Calculated properties

crystal & space group & method & result \\
\hline
ordered In$_{0.5}$Ga$_{0.5}$N & R3m, no. 160 & DFT (PBEsol) & B$_{0}$ 154 GPa \\
KHPO$_{3}$F & P2$_{1}$/c, no. 14 & r2SCAN+rVV10 & mass per unit volume 2.50 g/cm^3; energy relative to competing phases 14 meV/atom; E$_{coh}$ 4.62 eV atom⁻¹ \\
KPt4Ge2 & Cmmm & DFT (r2SCAN) & cell volume per atom 18.3 A^3/atom \\
Al$_{2}$CoThGe & I4mm, no. 107 & DFT (r2SCAN) & mass per unit volume 7.64 g/cm^3; energy relative to competing phases 29 meV/atom; E$_{coh}$ 4.94 eV atom⁻¹; electronic DOS g(E$_{F}$) 0.31 per eV per atom \\
SnAl$_{2}$Te$_{4}$ & I4, no. 79 & r2SCAN+rVV10 & mass per unit volume 5.06 g/cm^3; energy relative to competing phases 35 meV/atom; E$_{coh}$ 3.42 eV atom⁻¹ \\
AlCH & P4/nmm & rev-vdW-DF2 & formation enthalpy -0.04 eV atom⁻¹ \\
V2B2P & P-6m2 & DFT (r2SCAN) & mass per unit volume 5.23 g/cm^3; E$_{coh}$ 5.88 eV atom⁻¹; electronic DOS g(E$_{F}$) 0.452 per eV per atom \\
TlTaP$_{2}$ & I4/mcm, no. 140 & r2SCAN+rVV10 & formation enthalpy 0.01 eV atom⁻¹ \\